Calculated properties

DFT (r2SCAN) predicts that monoclinic SrHg2Sn2 in C2/m has a lightness in the CIE L*a*b* color space of 82, a CIELAB a* (+ red, − green) of 1, a b* of -2 and a chroma C* of 2.
N12 gives the (110) surface of NbW2Mo4 in I4mm (11.1 Å film) (remark: doubtful) a density of states within about 0.2 eV of the Fermi energy of 0.753 states/eV per atom.
DFT (r2SCAN) gives trigonal Mo3Fe8Ru in P3m1 (remark: metallic, and in good metals electrons carry most of the heat) a bulk/shear modulus ratio of 2.12, a longitudinal wave velocity of 5.86 km s⁻¹, a transverse speed of sound of 3.15 km s⁻¹, an average sound velocity of 3.52 km s⁻¹, a θ_D of 447 K and a theoretical minimum κ_L of 1.2 W/(m K).
r²SCAN+rVV10 predicts that trigonal InGaSbSe in P-3m1 (orbitals: Ga In Sb Se) has a calculated offset of the lowest direct gap above the band gap E_g in a free-standing single layer of 0.00 eV, a monolayer ionization potential of 4.97 eV, a work function difference ΔΦ between the two faces of a free-standing layer of 0.00 eV, a calculated bandgap difference ΔE_g (isolated layer minus bulk crystal) of 0.19 eV and a net sheet magnetisation of a free-standing layer of 0 μB per nm².
DFT (PBEsol) gives rhombohedral InGaZnO4 (indium gallium zinc oxide) in R3m ((10-10) plane strained biaxially by -0.5%) a strain energy E_s of 0.601 meV/atom and an avg. in-plane stress (+ = tension) of -1.194 GPa.
DFT (r2SCAN) predicts that cubic Ra2LuIrO6 in Fm-3m has a mean net atomic charge of Ra from Bader analysis of 1.62 e, a mean net atomic charge of Lu from Bader analysis of 2.16 e, a mean net atomic charge of Ir from Bader analysis of 2.00 e and a mean net atomic charge of O from Bader analysis of -1.23 e.
TM predicts that orthorhombic ScTiNO2 in I2_12_12_1 has a volume per atom of 10.9 Å³/atom.
PET-OMAD-S+D3(BJ) (machine-learned potential) gives monoclinic Cu2CdSnSe3Te in Cm a lowest optical-branch frequency at the BZ center (negative for an imaginary mode) of 38.53 cm^-1.
DFT (r2SCAN) predicts that orthorhombic Li4Ba2GeSi in Pmm2 has a lightness in the CIE L*a*b* color space of 72, a CIELAB a* (+ red, − green) of -1, a b* of -2 and a chroma C* of 2.
r²SCANh predicts that tetragonal AgAlSnS4 in I-4 has a calculated E_g (direct) of 2.90 eV, a density ρ of 3.75 g/cm3 and a signed distance to the hull of all other phases (positive above) of 25 meV/atom.
DFT (r2SCAN) predicts that GdCo2B2C in I4/mmm has a mean net atomic charge of Gd from Bader analysis of 1.73 e, a mean net atomic charge of Co from Bader analysis of -0.02 e, a mean net atomic charge of B from Bader analysis of 0.35 e and a mean net atomic charge of C from Bader analysis of -2.39 e.
DFT (r2SCAN) gives rhombohedral Fe5Co2Pt in R3m a volume per atom of 12.2 Å³/atom.
DFT (r2SCAN) predicts that cubic ZrNi4Ir in F-43m has a V_zz(Zr) of 0.00 ×10²¹ V/m², a V_zz(Ni) of 1.28 ×10²¹ V/m², an EFG asymmetry parameter η at the Ni site of 0.00, a magnitude of the Ni quadrupole coupling constant of 5.02 MHz, a max. NQR freq. (Ni) of 2.51 MHz and a V_zz(Ir) of 0.00 ×10²¹ V/m².
DFT (r2SCAN) gives hexagonal PaNi2H6 in P6/mmm an electronic density of states N(E_F) with SO coupling of 0.27 per eV per atom.
DFT (r2SCAN) gives monoclinic GaAl2CrS6 in C2/c (remark: without LO-TO splitting) a highest Γ-point phonon frequency of 478 cm^-1.
DFT (r2SCAN) gives Mg substituting for Tl in Tl2Hg3Se4 in C2/c (1 in 8) an average of the 3 shortest interatomic distances from the doping site of 2.602 angstrom and a ΔV/V (per-atom volumes) of 0.788 %.
r²SCAN+U gives monoclinic K2CoPd2O6 in C2/m a Pd–O nearest-neighbor distance of 2.03 angstrom, a Co–O nearest-neighbor distance of 2.10 angstrom and a K–O nearest-neighbor distance of 2.67 angstrom.
r²SCAN + spin-orbit coupling gives triclinic C11H13ON4Cl in P1 a spin-splitting energy ΔE (VB) of 0.00 meV and a CB spin splitting of 0.00 meV.
DFT (r2SCAN) predicts that Y2MgZn2 in P4/mbm has an unscreened free-carrier plasma energy ħω_p of 3.42 eV, a lowest of the three principal unscreened plasma energies of 2.64 eV, an energy of the lowest-lying plasmon of 12.72 eV, a −ε′/ε″ (633 nm) of 0.25, a solar absorptivity of the opaque material of 38 % and a visible transmittance T_vis at a film thickness of 10 nm of 31 %.
DFT (r2SCAN) gives tetragonal Ca2Cu4GaSn3 in P-4m2 a width of the energy range where the principal components of Re ε differ in sign of 0.00 eV and an average imaginary part of the interband relative permittivity (800–2500 nm) of 25.
r²SCAN + spin-orbit coupling predicts that H2BOF3 in P21/c has a spin-splitting energy ΔE (VB) of 0.00 meV, a valence-band spin-splitting coefficient α of 0.00 eV Å, a CB spin splitting of 0.00 meV and a spin-splitting strength α in the conduction band of 0.00 eV Å.
DFT-LDA predicts that cubic InZnF3 in Pm-3m has an electron band mass of 0.44 m_0.
DD-r²SCANH gives monoclinic SrC2 (strontium dicarbide) in C2/m a calculated bandgap energy of 4.68 eV.
DFT (r2SCAN) gives rhombohedral NaInO2 (sodium indate) in R-3m (remark: without LO-TO splitting) a highest Γ-point phonon frequency of 494 cm^-1.
r²SCAN+rVV10 gives rhombohedral Ba8Pt3Cu in R-3m an elastic stiffness constant C11 of 32.0 GPa, an elastic stiffness constant C12 of 12.4 GPa, an elastic stiffness constant C13 of 8.6 GPa, an elastic stiffness constant C33 of 16.4 GPa, an elastic stiffness constant C44 of 3.9 GPa and an elastic stiffness constant C14 of 1.6 GPa.
PET-OMat-S (machine-learned potential) predicts that monoclinic InGa2Se2 in Cm (fixed InGa2Te2 cell) has a lowest optical-branch frequency at the BZ center (negative for an imaginary mode) of 13.59 cm^-1.
As measured, K2S2O8 (P-1) has a density of 2.477 g/cm³ (293 K). DFT (r2SCAN) gives triclinic K2S2O8 (potassium peroxydisulfate) in P-1 a shear modulus of elasticity of 11.1 GPa, a Young's modulus E of 28.5 GPa, a ν of 0.28, a density ρ of 2.47 g/cm3, a bulk modulus of 18.5 GPa and a universal anisotropy of 3.4.
hybrid DFT (HSE06) predicts that a Zn-site vacancy neighboring Al incorporated on the Zn sublattice in sphalerite zinc(II) selenide (remark: the host may rearrange around Al_Zn–v_Zn(+1)) has a net spin moment at charge +1 of 0 Bohr magnetons.
DFT (r2SCAN) gives triclinic FrAm(SO4)2 in P-1 a hole effective density of states (Nv) at 300 K of 3.4e+20 per cm³, a separation of the two highest valence bands in the VBM spin channel of 0.03 eV and an E_VBM − E_VBM(opposite spin) of 1.79 eV.
DFT (r2SCAN) gives Bi substituting for Sn (site 1 of 2) in Ge3Sn2SiN8 in Pm (1 in 4) a net magnetic moment of the simulation cell (spin only) of 0.925 Bohr magnetons and a max. atomic spin moment m_s of 0.198 Bohr magnetons.
r²SCAN+rVV10, without spin-orbit coupling, at 300 K predicts that ZnAlAsS in R3m has an electron density-of-states effective mass of 0.20 m_0 and a hole DOS mass of 1.29 m_0.
DFT (r2SCAN) predicts that ScAg2Au in Pmmn has a V_zz(Sc) of 1.05 ×10²¹ V/m², an EFG asymmetry parameter η at the Sc site of 0.74, a magnitude of the Sc quadrupole coupling constant of 5.60 MHz, a max. NQR freq. (Sc) of 1.13 MHz and a V_zz(Ag) of 0.86 ×10²¹ V/m².